Compound & Symmetry & Method & Plasma frequency [eV] & Rms Fermi velocity [×10⁵ m/s] & Resistivity times mean free path [×10⁻¹⁶ Ω m²] & Lowest plasma frequency [eV] & Highest plasma frequency [eV] & Resistivity times mean free path along best axis [×10⁻¹⁶ Ω m²] \\
\hline
scandium magnesium cobalt carbide Sc2MgCoC & P4/mmm & DFT-r2SCAN & 2.47 & 3.19 & 28.0 & 1.54 & 2.82 & 21.8 \\
hafnium zirconium aluminum nitride Hf2Zr4Al3N3 & C2/c & DFT-r2SCAN & 3.50 & 4.60 & 19.6 & 3.11 & 3.69 & 18.6 \\